DFT results

P2N6H10S [P21/c], substitutional fluorine impurity at the sulfur site (FS), in equilibrium with the host's decomposition products by r2SCAN+rVV10 with HSE06 band edges → defect formation energy at the valence band maximum (q = +1) -1.20 eV, defect formation energy at the valence band maximum (q = 0) 2.37 eV, defect formation energy at the valence band maximum (q = -1) 4.69 eV
Cu2CdSnSe3S [Cm], S vacancy, in the growth that favours it most by r2SCAN with HSE06 band edges (remark: further charges may be stable) → defect formation energy at the valence band maximum (q = 0) 1.08 eV
olivine-type Mg2SnS4, vacancy on the tin sublattice (VSn), under the most favorable growth conditions for the defect by r2SCAN with HSE06 band edges (remark: further charges may be stable) → defect formation energy at the valence band maximum (q = -4) 12.47 eV
Ga3AlSb4 [P-43m], substitutional silicon impurity at the gallium site (SiGa), under the most favorable growth conditions for the defect by r2SCAN+rVV10 with HSE06 band edges → defect formation energy at the valence band maximum (q = +1) 0.28 eV, defect formation energy at the valence band maximum (q = 0) 1.33 eV, defect formation energy at the valence band maximum (q = -1) 2.81 eV
InAlSb2 [R3m], antimony antisite on the aluminum site (SbAl), under the most favorable growth conditions for the defect by r2SCAN+rVV10 with HSE06 band edges → defect formation energy at the valence band maximum (q = +2) 0.81 eV, defect formation energy at the valence band maximum (q = +1) 0.93 eV, defect formation energy at the valence band maximum (q = 0) 1.43 eV, defect formation energy at the valence band maximum (q = -1) 2.70 eV, defect formation energy at the valence band maximum (q = -2) 3.89 eV, defect formation energy at the valence band maximum (q = -3) 5.39 eV
Bi3InMo2O12 [C2/c], vacancy on the oxygen sublattice (VO), 8f site at (0.1, 0.04, 0.72), most favorable growth conditions for the defect by r2SCAN with HSE06 band edges (remark: further charges may be stable) → defect formation energy at the valence band maximum (q = +2) -3.92 eV, defect formation energy at the valence band maximum (q = 0) 2.53 eV
Ba2CaC6O6N6 [R-3], vacancy on the oxygen sublattice (VO), in equilibrium with the host's decomposition products by r2SCAN with HSE06 band edges (remark: further charges may be stable) → defect formation energy at the valence band maximum (q = +2) -1.14 eV, defect formation energy at the valence band maximum (q = +1) -0.27 eV, defect formation energy at the valence band maximum (q = 0) 2.00 eV, defect formation energy at the valence band maximum (q = -1) 7.30 eV, defect formation energy at the valence band maximum (q = -2) 13.32 eV
thortveitite-type Mg2P2O7, magnesium self-interstitial (Mg(i)), under the most favorable growth conditions for the defect by r2SCAN with HSE06 band edges (remark: further charges may be stable) → defect formation energy at the valence band maximum (q = +2) -4.70 eV, defect formation energy at the valence band maximum (q = 0) 5.18 eV
BaCu2O2 [I41/amd], substitutional nitrogen impurity at the oxygen site (NO), under the most favorable growth conditions for the defect by r2SCAN with HSE06 band edges → defect formation energy at the valence band maximum (q = +1) 3.30 eV, defect formation energy at the valence band maximum (q = 0) 3.17 eV, defect formation energy at the valence band maximum (q = -1) 4.66 eV
IrTe6Br3 [R-3c], substitutional fluorine impurity at the bromine site (FBr), in equilibrium with the host's decomposition products by r2SCAN+rVV10 with HSE06 band edges → defect formation energy at the valence band maximum (q = 0) 0.54 eV
2H-CuScO2, Sm on Cu's site, in the growth that favours it most by r2SCAN with HSE06 band edges → defect formation energy at the valence band maximum (q = 0) 5.26 eV
CuGa2AsSe2 [I-4m2], gallium antisite on the copper site (GaCu), under the most favorable growth conditions for the defect by r2SCAN with HSE06 band edges → defect formation energy at the valence band maximum (q = +2) -0.10 eV, defect formation energy at the valence band maximum (q = +1) 0.75 eV, defect formation energy at the valence band maximum (q = 0) 1.63 eV
CuBSe2 [Pna21], Se vacancy, site 4a at 0.11 0.14 0.61, in the growth that favours it most by r2SCAN with HSE06 band edges (remark: further charges may be stable) → defect formation energy at the valence band maximum (q = +2) 1.62 eV, defect formation energy at the valence band maximum (q = +1) 2.31 eV, defect formation energy at the valence band maximum (q = 0) 2.15 eV, defect formation energy at the valence band maximum (q = -1) 3.39 eV, defect formation energy at the valence band maximum (q = -2) 4.24 eV
Ba2Si [Pnma], vacancy on the barium sublattice (VBa), 4c site at fractional coordinates (0.02, 0.25, 0.17), growth optimized for forming this defect by r2SCAN with HSE06 band edges (remark: further charges may be stable) → defect formation energy at the valence band maximum (q = +2) 1.93 eV, defect formation energy at the valence band maximum (q = +1) 2.01 eV, defect formation energy at the valence band maximum (q = 0) 1.93 eV, defect formation energy at the valence band maximum (q = -1) 1.94 eV, defect formation energy at the valence band maximum (q = -2) 1.96 eV
DyAl3Cl12 [P3112], vacancy on the chlorine sublattice (VCl), 6c site at fractional coordinates (0.01, 0.18, 0.51), growth optimized for forming this defect by r2SCAN+rVV10 with HSE06 band edges → defect formation energy at the valence band maximum (q = +1) -1.90 eV, defect formation energy at the valence band maximum (q = 0) 1.70 eV, defect formation energy at the valence band maximum (q = -1) 5.54 eV
Y3Ga5O12 [Ia-3d], Cl on O's site, in the growth that favours it most by r2SCAN with HSE06 band edges → defect formation energy at the valence band maximum (q = +1) -1.34 eV, defect formation energy at the valence band maximum (q = -1) 8.31 eV
BiIn3S4 [Cc], sulfur antisite on the indium site (SIn), Wyckoff 4a (0.03, 0.39, 0.78), at the chemical potential limit that most favors the defect by r2SCAN+rVV10 with HSE06 band edges (remark: further charges may be stable) → defect formation energy at the valence band maximum (q = +3) 0.53 eV, defect formation energy at the valence band maximum (q = +2) 1.16 eV, defect formation energy at the valence band maximum (q = +1) 1.34 eV
AgIn3P2Te2 [P-4m2], vacancy on the phosphorus sublattice (VP), under the most favorable growth conditions for the defect by r2SCAN+rVV10 with HSE06 band edges → defect formation energy at the valence band maximum (q = +1) 1.93 eV, defect formation energy at the valence band maximum (q = 0) 2.64 eV
YScO3 [Ibca], Zr on Y's site, site 8e at 0 0.25 0.04, in the growth that favours it most by r2SCAN with HSE06 band edges → defect formation energy at the valence band maximum (q = +1) -4.43 eV, defect formation energy at the valence band maximum (q = -1) 5.53 eV, defect formation energy at the valence band maximum (q = -2) 10.88 eV, defect formation energy at the valence band maximum (q = -3) 16.35 eV
Cs3ZnH5 [I4/mcm], substitutional barium impurity at the cesium site (BaCs), lattice site 8h, frac. coords 0.18 0.68 0, host decomposition products as atomic reservoirs by r2SCAN with HSE06 band edges (remark: further charges may be stable) → defect formation energy at the valence band maximum (q = +1) -1.82 eV, defect formation energy at the valence band maximum (q = 0) 1.09 eV, defect formation energy at the valence band maximum (q = -1) 5.24 eV
Ba2LaTaO6 [P21/c], hydrogen in an interstitial position (H(i)), under the most favorable growth conditions for the defect by r2SCAN with HSE06 band edges → defect formation energy at the valence band maximum (q = +1) -1.81 eV, defect formation energy at the valence band maximum (q = -1) 5.84 eV
Rb2ThF6 [P-62m], La on Th's site, in the growth that favours it most by r2SCAN with HSE06 band edges → defect formation energy at the valence band maximum (q = 0) 1.39 eV, defect formation energy at the valence band maximum (q = -1) 2.82 eV
CuScHfSe4 [Imma], substitutional niobium impurity at the hafnium site (NbHf), under the most favorable growth conditions for the defect by r2SCAN with HSE06 band edges → defect formation energy at the valence band maximum (q = +1) 0.89 eV, defect formation energy at the valence band maximum (q = 0) 1.14 eV, defect formation energy at the valence band maximum (q = -1) 1.78 eV
NaPrO2 [I41/amd], oxygen self-interstitial (O(i)), under the most favorable growth conditions for the defect by r2SCAN with HSE06 band edges → defect formation energy at the valence band maximum (q = +2) 1.43 eV, defect formation energy at the valence band maximum (q = +1) 1.60 eV, defect formation energy at the valence band maximum (q = 0) 1.32 eV, defect formation energy at the valence band maximum (q = -1) 4.22 eV, defect formation energy at the valence band maximum (q = -2) 6.60 eV